HZO (Pc) was studied in GGA-PBEsol, where its volume of the conventional unit cell equals 132.7 Å³ and its number of atoms in the cell equals 12.
Pb3SiGe2Sn2 (Fmm2) was studied in GGA-PBEsol, where its cell volume V equals 1009 Å³ and its number of formula units Z equals 4.
Within WC, TiNbPt6 (P4/mmm) is found to have a cell volume (8 atoms) of 122.0 Å³.
Ti2Ge (I4/mcm) was studied in rev-vdW-DF2, where its unit cell volume (Z = 4) equals 195.0 Å³.
V2Cu3Pd3 (Fmmm) was studied in r2SCAN+rVV10, where its unit cell volume (32 atoms) equals 433.0 Å³.
CoRh2CuAl8 (Cmmm) was studied in MACE-MPA-0 (machine-learned potential), where its unit cell volume (Z = 2) equals 389.6 Å³.
LiPd6Cd (P4/mmm) was studied in GGA-PBEsol, where its unit cell volume equals 117.7 Å³ and its number of formula units Z equals 1.
Within r2SCAN+rVV10, NiSi2S5 (I212121) is found to have a conventional cell volume (64 atoms) of 1304 Å³.
Within PET-OMat-S (machine-learned potential), Zn2SnGeN4 (Pc) is found to have a unit cell volume of 205.3 Å³ and a number of formula units Z of 2.
scheelite-type calcium molybdate (I41/a) was studied in r2SCAN+U, where its cell volume V (24 atoms) equals 311.0 Å³.
Zr2LiAu (P4/mmm) was studied in PET-MAD-S 1.6 (machine-learned potential) (remark: doubtful: it relaxed to a cell whose proportions differ from the given one's by over 8%), where its conventional cell volume equals 75.70 Å³, its number of atoms in the cell equals 4 and its volume per atom equals 18.92 Å³.
Within GGA-PBE, Sc5NiSb9 (P4/n) is found to have a cell volume of 711.0 Å³ and a number of formula units Z of 2.
Ba2Ir3PdSb4 (P-4m2) was studied in r²SCAN, where its unit cell volume (10 atoms) equals 234.4 Å³.
Within r2SCAN+rVV10, Hg3Bi2S2Cl8 (C2/m) is found to have a volume of the unit cell (30 atoms) of 794.9 Å³.
K2Pa2PuTe6 (C2/m) was studied in r2SCAN+rVV10, where its volume of the conventional unit cell (22 atoms) equals 861.1 Å³.
Within r²SCAN, SrWN3 (C2/m) is found to have a unit cell volume of 303.6 Å³, a number of formula units Z of 4 and a volume per atom of 15.18 Å³.
Ta2WMoN4 (P3m1) was studied in GGA-PBEsol, where its cell volume equals 82.25 Å³ and its number of formula units Z equals 1.
Within GGA-PBEsol, AgHg2GaTe4 (I-42m) is found to have a unit cell volume (Z = 2) of 514.4 Å³ and a volume per atom of 32.15 Å³.
Within r²SCAN, Hg2Cd3 (C2/m) (remark: doubtful: it relaxed to a cell whose proportions differ from the given one's by over 8%) is found to have a unit-cell volume (10 atoms) of 230.2 Å³.
AgHg2GaO4 (I-42m) was studied in SevenNet-0 (machine-learned potential), where its volume of the conventional unit cell equals 260.2 Å³, its number of atoms in the cell equals 16 and its volume per atom equals 16.26 Å³.
Within r²SCAN, D024 ThPd3 is found to have a unit cell volume (16 atoms) of 296.2 Å³ and a volume per atom of 18.51 Å³.
Within SevenNet-0+D3(BJ) (machine-learned potential), LaZnPO (P4/nmm) is found to have a volume of the conventional unit cell (Z = 2) of 139.7 Å³ and a volume per atom of 17.46 Å³.
Within r²SCAN, Sr2LuGaO5 (Ima2) is found to have a unit-cell volume of 539.6 Å³ and a number of atoms in the cell of 36.
RbBr3 (R-3m) was studied in r²SCAN, where its volume of the unit cell (hexagonal axes, Z = 3) equals 631.1 Å³.
MnFeGaO4 (Cm) was studied in r2SCAN+U, where its volume of the conventional unit cell (Z = 4) equals 305.8 Å³.
Within r²SCAN, monoclinic Li2SnO3 (C2/c) is found to have a volume of the unit cell (Z = 8) of 476.6 Å³.
Sr2AgAuO4 (C2/m) was studied in HSE, where its cell volume (Z = 2) equals 251.7 Å³.
Within r²SCAN, RbIrSi (P4/nmm) is found to have a unit cell volume (Z = 2) of 191.5 Å³ and a volume per atom of 31.92 Å³.
KLaTeSe (R3m) was studied in r2SCAN+rVV10, where its unit cell volume (hexagonal axes) equals 419.5 Å³ and its number of formula units Z equals 3.
NbVWS8 (Cm) was studied in r2SCAN+D3(BJ), where its volume of the conventional unit cell (Z = 2) equals 595.1 Å³.
Within HSE, monoclinic yttrium oxide (C2/m) is found to have a unit cell volume (30 atoms) of 410.1 Å³.
Within r2SCAN+D4, AlTeBr3Cl4 (R3) is found to have a cell volume (hexagonal axes) of 1029 Å³, a number of atoms in the cell of 27 and a volume per atom of 38.11 Å³.